formula	symmetry	method	constant-volume heat capacity at 50 K [J/(mol K)]	constant-volume heat capacity at 100 K [J/(mol K)]	constant-volume heat capacity at 200 K [J/(mol K)]	constant-volume heat capacity at 298 K [J/(mol K)]	constant-volume heat capacity at 600 K [J/(mol K)]	constant-volume heat capacity at 1000 K [J/(mol K)]
ordered CdSe$_{0.5}$S$_{0.5}$	No. 115	r2SCAN+rVV10	19.8	33.8	44.2	47.2	49.2	49.6
NaMnSb	No. 129	r²SCAN	28.5	55.2	69.0	72.0	74.1	74.7
LiRhF$_{6}$	No. 148	r²SCAN	33.6	78.4	135.2	161.6	188.0	195.2
half-Heusler TiNiSn	No. 216	r²SCAN	13.8	40.2	62.7	69.0	73.2	74.4
TiV$_{3}$O$_{8}$	No. 1	r2SCAN+U	17	72	166	217	272	289
Ra$_{2}$PbO$_{4}$	No. 139	r²SCAN	54.6	98.7	139.3	155.4	169.4	172.2
TiAl3-type VPd$_{3}$	-	r²SCAN	29.2	66.8	89.6	94.8	98.4	99.2
MgZn$_{2}$O$_{3}$	No. 44	r²SCAN	18.0	46.2	90.6	115.8	139.8	145.8
Ag$_{2}$MgSiS$_{4}$	No. 82	r²SCAN	58.4	104.0	155.2	175.2	192.8	196.8
CaGa2O4	Fd-3m	r²SCAN	14.7	51.8	107.8	135.8	163.1	170.1
stannite Cu$_{2}$CdSiTe$_{4}$	-	r2SCAN+rVV10	84.0	142.4	179.2	189.6	196.8	198.4
Bi$_{2}$ZnCoO$_{6}$	No. 146	r2SCAN+U	40	91	167	204	236	244